Calculated properties

CaTe2O5 (P2_1/c), hydrogen at an interstitial site by r2SCAN with HSE06 band edges → zero phonon line (hole capture at charge -1) 2.90 eV, relaxation energy (hole capture at charge -1) 1.87 eV, emission peak if radiative (hole capture at charge -1) 1.03 eV, emission width at 300 K (hole capture at charge -1) 0.78 eV
SrCu2Ga (R-3m), (0001) surface, ending in half a plane of Sr over Cu by r2SCAN → work function 2.5 eV
C24H20Cl2O2 (P-1) by r2SCAN → r2SCAN gap without the coupling 2.62 eV
SnTeSe4 (P2/m) by HSE06 + spin-orbit coupling → undoped Seebeck coefficient (third, 300 K) -81 μV/K, undoped Seebeck coefficient (third, 600 K) -13 μV/K, undoped Seebeck coefficient (third, 900 K) -14 μV/K